DFT results

compound, symmetry, functional, remark, ΔE_mix vs. Pbam Hf3Ir5 and Pbam Ta3Ir5 [meV/atom]
Hf2TaIr5, Pbam, DFT-LDA, doubtful: it includes the strain energy of another functional's geometry, -16.31